DFT results

formula; symmetry; theory; result
MgCd₂PAs; #156; TPSS; "volume of the conventional unit cell 108.0 Å³; number of formula units Z 1"
Zr₂N₂O; #139; r²SCAN; "unit cell volume 178.0 Å³; number of formula units Z 2; volume per atom 17.80 Å³"
CsIrS₂; #164; r²SCAN; "unit-cell volume 91.13 Å³; number of atoms in the cell 4; volume per atom 22.78 Å³"
B1 YN; -; GGA-PBE; cell volume (Z = 4) 118.0 Å³
HfAgZn₂; #71; r²SCAN; unit cell volume (Z = 2) 130.6 Å³
Ta₂Co; #140; vdW-DF-cx; "unit cell volume 182.1 Å³; number of formula units Z 4; volume per atom 15.18 Å³"
1T-PdS₂; -; rVV10; volume of the conventional unit cell (3 atoms) 54.86 Å³
InVO₄; #63; GGA-PBE; "volume of the conventional unit cell 338.9 Å³; number of formula units Z 4"
ScAlZrSe₅; #12; r2SCAN+rVV10; unit cell volume (32 atoms) 822.7 Å³
Na5LiO6; Cm; MACE-MPA-0 (machine-learned potential); "cell volume V (24 atoms) 324.9 Å³; volume per atom 13.54 Å³"
PbSnF₄; #38; GGA-PBEsol; "volume of the unit cell 206.1 Å³; number of atoms in the cell 12"
CsCu2I3; Cmcm; GGA-PBE; "conventional cell volume 898.8 Å³; number of atoms in the cell 24; volume per atom 37.45 Å³"